Computed values

Ga2Al2B3As7 (space group I-4m2) was studied in GGA-PBEsol, where its cell volume V (28 atoms) equals 520.5 Å³ and its volume per atom equals 18.59 Å³. SiGe (space group P3m1) was studied in PET-OMAD-S (machine-learned potential), where its cell volume equals 212.0 Å³, its number of atoms in the cell equals 10 and its volume per atom equals 21.20 Å³. AlCu3 (space group Pmmm, #47) was studied in DFT-LDA, where its volume of the conventional unit cell equals 46.35 Å³ and its number of formula units Z equals 1. MgSnAs2 (space group P3m1, #156) was studied in GGA-PBEsol, where its volume of the unit cell equals 110.3 Å³ and its number of formula units Z equals 1. BaRu2Cd (space group R-3m, #166) was studied in rMS-RPBEl, where its cell volume V (hexagonal axes, Z = 3) equals 317.8 Å³ and its volume per atom equals 26.48 Å³. BaTa4O6 (space group P4/mmm) was studied in GGA-PBEsol, where its cell volume (Z = 1) equals 141.4 Å³ and its volume per atom equals 12.86 Å³. LiMnIrO6 (space group P-31m, #162) was studied in r2SCAN meta-GGA, where its cell volume V equals 187.3 Å³ and its number of formula units Z equals 2. Fe5Si3O12 (space group Cc, #9) was studied in r2SCAN+U, where its unit-cell volume (Z = 8) equals 1621 Å³. Within OFR2, Sr2NbO4 (space group I4/mmm, #139) is found to have a unit cell volume of 201.8 Å³ and a number of atoms in the cell of 14. Within PET-MAD-S 1.6 (machine-learned potential), Ga3Al2P4Sb (space group Imm2, #44) is found to have a cell volume V of 438.4 Å³, a number of atoms in the cell of 20 and a volume per atom of 21.92 Å³. MgZnO2 (space group P3m1, #156) was studied in r2SCAN meta-GGA, where its unit-cell volume equals 47.24 Å³, its number of formula units Z equals 1 and its volume per atom equals 11.81 Å³. Fe3(O2)4(PO4)2 (space group C2/m) was studied in r2SCAN+U, where its unit cell volume (Z = 2) equals 501.1 Å³. NiWO4 (space group P2/c) was studied in GGA-PBEsol (remark: not the ground state), where its cell volume equals 124.7 Å³ and its number of atoms in the cell equals 12. Within r2SCAN meta-GGA, Lu2CN2O2 (space group P-3m1, #164) is found to have a volume of the conventional unit cell of 91.60 Å³ and a number of atoms in the cell of 7. Within r2SCAN+D4, Lu2Te3 (space group Fddd, #70) is found to have a cell volume of 2626 Å³, a number of atoms in the cell of 80 and a volume per atom of 32.83 Å³. Within r2SCAN meta-GGA, ZnCm2Po2O6(SO4)2 (space group P-1, #2) is found to have a volume of the conventional unit cell of 296.1 Å³, a number of atoms in the cell of 21 and a volume per atom of 14.10 Å³. Within GGA-PBE, Na2NbBiO6 (space group R-3, #148) is found to have a unit cell volume (hexagonal axes, 30 atoms) of 393.1 Å³ and a volume per atom of 13.10 Å³. Within HSE12s, FePt3Zn2 (space group P4/mmm, #123) is found to have a unit-cell volume of 86.34 Å³ and a number of atoms in the cell of 6. Within r2SCAN meta-GGA, Na2AlF5 (space group Cmcm, #63) is found to have a unit cell volume (Z = 4) of 432.0 Å³. Within r2SCAN meta-GGA, HgTe2O5 (space group Pbcn) is found to have a conventional cell volume of 560.0 Å³ and a number of formula units Z of 4. LiYGe2Se4 (space group Cm) was studied in r2SCAN meta-GGA, where its cell volume (16 atoms) equals 376.3 Å³ and its volume per atom equals 23.52 Å³. RuIr2 (space group P-3m1, #164) was studied in r2SCAN meta-GGA, where its conventional cell volume (3 atoms) equals 41.91 Å³. Zr3Pd2Cu (space group Cmmm, #65) was studied in optB88-vdW, where its volume of the unit cell (12 atoms) equals 217.8 Å³ and its volume per atom equals 18.15 Å³. Within PET-MAD-S 1.6 (machine-learned potential), CdInPSe (space group R3m, #160) is found to have a volume of the conventional unit cell (hexagonal axes) of 325.6 Å³ and a number of formula units Z of 3. InAl3N3Sb (space group Cm, #8) was studied in GGA-PBEsol, where its unit cell volume (16 atoms) equals 251.5 Å³ and its volume per atom equals 15.72 Å³. Within MACE-MPA-0 (machine-learned potential), Sr2ZrHfO6 (space group Pmm2, #25) is found to have a unit-cell volume of 145.7 Å³ and a number of formula units Z of 1. ordered AlP0.25As0.75 (space group Amm2, #38) was studied in r2SCAN meta-GGA, where its conventional cell volume equals 355.8 Å³ and its number of atoms in the cell equals 16. A15 Nb3Ge (space group Pm-3n) was studied in BEEF-vdW, where its cell volume equals 137.9 Å³, its number of formula units Z equals 2 and its volume per atom equals 17.24 Å³. AlB2P2Sb (space group P3m1, #156) was studied in PET-OMAD-S (machine-learned potential), where its volume of the unit cell (Z = 1) equals 99.04 Å³. HfZrSnS6 (space group P3m1, #156) was studied in PBE+D3(BJ), where its unit cell volume equals 197.4 Å³ and its number of atoms in the cell equals 9. Pd2PtNiSi4 (space group Amm2, #38) was studied in GGA-PBEsol, where its cell volume V equals 214.6 Å³ and its number of atoms in the cell equals 16. Ca2MgIr2 (space group C2/c, #15) was studied in r2SCAN meta-GGA, where its unit cell volume (Z = 4) equals 434.4 Å³.